Mn5Co (space group C2/m) by r2SCAN => mean atoms-in-molecules (AIM) basin volume for Mn 13.5 Å3, mean atoms-in-molecules (AIM) basin volume for Co 14.4 Å3
Sc6CoBi2 (space group P-62m) by r2SCAN => ε2^inter(0.5 eV) 35, ε2^inter(0.75 eV) 28, ε2^inter(1 eV) 25, ε2^inter(1.25 eV) 22, ε2^inter(1.5 eV) 20, ε2^inter(2 eV) 16
BaPb2Te3 (space group P-3m1), +0.5% biaxial strain parallel to (0001) by r2SCAN => threshold energy for strong absorption (10 per micrometer) 2.137 eV, reflectivity at 589 nm 44.06 %, refractive index n (λ = 589 nm) 4.919, absorption index k at 589 nm 0.374, refractive index n (λ = 193 nm) 1.090, absorption index k at 193 nm 1.121
Ru2PdAl3 (space group P4/mmm) by r2SCAN => Ru 4d contribution to N(EF) in states per eV per Ru atom 0.69, Pd 4d contribution to N(EF) in states per eV per Pd atom 0.17, Al 3p contribution to N(EF) in states per eV per Al atom 0.13
Cu2CdSiTe4 (space group Fmm2) by B3PW91 => calculated band gap Eg 1.66 eV
SrNiCu2 (space group R3m) by r2SCAN => lowest zone-centre optic mode frequency (negative when imaginary) 62.27 cm-1
Cu10ZnFe4Sn5S20 (space group I-42m) by r2SCAN => Pugh ratio (K/G) 2.56, longitudinal wave velocity 5.06 km/s, transverse sound velocity 2.57 km/s, Debye sound velocity vD 2.88 km/s, Debye temperature (ΘD) 317 K, theoretical minimum κL 0.78 W/m·K
ordered Zr0.75Ti0.25S2 (space group R-3m) by r²SCAN+SOC (remark: The undoped crystal's own electrons and holes change the coefficient by 10 μV/K or more up to 10¹⁸ per cm³ at 600 K and up to 10¹⁹ at 900 K, and the second set's often at heavier doping and lower temperature too. Those values hang on the gap, and on giving electrons and holes the same relaxation time. r2SCAN usually makes a gap too narrow. HSE06 gives these bands a gap of 1.28 eV) => intrinsic conductivity per unit relaxation time (σ/τ) at T = 600 K 0.0057 ×10¹⁸ per Ω m s, intrinsic conductivity per unit relaxation time (σ/τ) at T = 900 K 0.13 ×10¹⁸ per Ω m s
MgPaPuO6 (space group P-31c) by r²SCAN+U => EFG tensor eigenvalue Vzz for Mg 0.21 ×10²¹ V/m², electric field gradient asymmetry η at the magnesium nucleus 0.00, magnitude of e²qQ/h at the Mg site 1.00 MHz, highest ν_NQR(Mg) 0.300 MHz, EFG tensor eigenvalue Vzz for O -3.13 ×10²¹ V/m², electric field gradient asymmetry η at the oxygen nucleus 0.95
Tl2AgCaBr5 (space group Cmc21) by r²SCAN+rVV10 => VB1–VB2 splitting 0.02 eV
I-42d MgSiAs2(110) on I-42d CdSiAs2(110) by HSE06 (remark: not checked against measurements) => valence band discontinuity ΔEv (positive if higher in the film) -0.35 eV, conduction band discontinuity ΔEc (positive if higher in the film) -0.06 eV
AlCr2Se4 (space group Fd-3m) by r2SCAN => EFG tensor eigenvalue Vzz for Al 0.00 ×10²¹ V/m², EFG tensor eigenvalue Vzz for Cr -0.23 ×10²¹ V/m², electric field gradient asymmetry η at the chromium nucleus 0.00, magnitude of e²qQ/h at the Cr site 0.821 MHz, highest ν_NQR(Cr) 0.411 MHz, EFG tensor eigenvalue Vzz for Se 13.2 ×10²¹ V/m²